r2SCAN+rVV10 gives Zr(0001) on Ti-ended Ti5Si3(0001) (Mn5Si3 structure) (remark: this method failed its lab check) an interface separation energy of 3.30 J/m², a work of adhesion (capped at twice the metal surface energy) of 3.30 J/m² and a wetting angle θ of 46 deg.